MoCuAl2 [P4/mmm, #123], Mo_Cu^0, 32-atom host supercell; DFT (r2SCAN) (remark: doubtful); net spin moment of the cell: 5.645 μB
8H-ZnS [P63mc], (11-22) surface; r²SCAN+rVV10; surface energy: 0.88 J/m2